Computed values

| crystal | space group | case | method | remark | result | lab value |
|---|---|---|---|---|---|---|
| zinc-blende AlAs | F-43m | - | r²SCANh | - | calculated band gap 2.26 eV | band gap 2.2 eV (0 K) |
| monoclinic Cs3TmAc2Se6 | No. 12 | - | r²SCAN+rVV10 shifted to the HSE06 gap | 4f levels left out | onset of direct absorption at 1 per μm 3.29 eV; calculated onset above band gap 0.29 eV; onset of direct absorption at 10 per μm 3.50 eV; direct absorption at 589 nm 0.00 per μm; efficiency of an ideal solar cell 0.5 μm thick by direct absorption 2.1 % | - |
| wurtzite AlP | P63mc | - | r²SCAN | - | isochoric specific heat at 298 K 0.705 J/(g K) | - |
| tetragonal GaAl4As3Sb2 | No. 119 | - | HSE06 | - | lattice constant a 4.157 Å; lattice constant c 29.39 Å; density 4.223 g/cm³; mean distance to the nearest neighbour 2.520 Å; shortest distance between two atoms 2.491 Å | - |
| tetragonal Sr4In2N | No. 141 | - | r²SCAN | - | nearest neighbours (Sr–N) 2.52 Å; nearest neighbours (In–In) 3.33 Å | - |
| cubic LaRhP | No. 198 | - | r²SCAN | - | interband ε2 (0.5 eV) 41; interband ε2 (0.75 eV) 29; interband ε2 (1 eV) 20; interband ε2 (1.25 eV) 17; interband ε2 (1.5 eV) 25; interband ε2 (2 eV) 23 | - |
| Na3Sr2TaO6 | C2/m | at 300 K | r²SCAN | - | median free path (heat carriers) 48 nm; median speed (heat carriers) 3.2 km/s; median lifetime (heat carriers) 15 ps | - |
| orthorhombic Cu3Ag | No. 51 | - | r²SCAN | - | plasma energy 8.7 eV; root mean square Fermi speed 1.16 ×10⁶ m/s; coupling weighted logarithmic mean phonon energy 15 meV; coupling weighted root mean square phonon energy 18 meV; lambda times mean square phonon energy 47 meV²; phonon energy below which half of lambda lies 16 meV | - |
| monoclinic Sr2Ca3P4 | No. 14 | p-type carriers | r²SCAN+SOC | The undoped crystal's own electrons and holes change the coefficient by 10 μV/K or more up to 10¹⁹ per cm³ at 900 K, and the second set's often at heavier doping and lower temperature too. Those values hang on the gap, and on giving electrons and holes the same relaxation time. r2SCAN usually makes a gap too narrow. HSE06 gives these bands a gap of 1.53 eV | Seebeck coefficient at 300 K (doping 1e+18 per cm³) 592 μV/K; Seebeck coefficient at 300 K (doping 1e+19 per cm³) 396 μV/K; Seebeck coefficient at 300 K (doping 1e+20 per cm³) 216 μV/K; Seebeck coefficient at 300 K (doping 1e+21 per cm³) 82 μV/K | - |
| F-43m InP (110)/I-42d ZnSnP2 (110) heterojunction | - | - | r²SCAN+rVV10 with dielectric-dependent hybrid r²SCAN band edges | not checked against measurements | valence offset (film less substrate) -0.05 eV; conduction offset (film less substrate) -0.30 eV | - |
| orthorhombic Sc3AgAl | No. 63 | - | r²SCAN | - | nearest neighbours (Sc–Al) 2.93 Å; nearest neighbours (Sc–Ag) 2.94 Å | - |
| Mg4NiRh | I422 | - | r²SCAN | metallic, and in good metals electrons carry most of the heat | electronic thermal conductivity by Wiedemann Franz at 300 K 94 W/(m K); bulk over shear modulus 2.16; longitudinal sound speed 5.22 km/s; transverse sound speed 2.79 km/s; mean sound speed 3.12 km/s; Debye temperature 357 K; minimum lattice thermal conductivity 0.89 W/(m K) | - |
| rhombohedral Sr2PtAl | No. 160 | - | r²SCAN+rVV10 | - | formation energy -0.67 eV per atom | - |
| tetragonal Rb2CuBr4 | No. 123 | - | r²SCAN+rVV10 | - | distance to the next valence band of its spin 0.48 eV | - |
| rhombohedral Bi6WO12 | No. 148 | - | r²SCAN | - | mean Bader charge (Bi) 1.96 e; mean Bader charge (W) 3.14 e; mean Bader charge (O) -1.24 e | - |
| trigonal Cs2LiAlH6 | No. 164 | - | r²SCAN | - | nearest neighbours (Al–H) 1.76 Å; nearest neighbours (Li–H) 1.97 Å; nearest neighbours (Cs–H) 3.12 Å | - |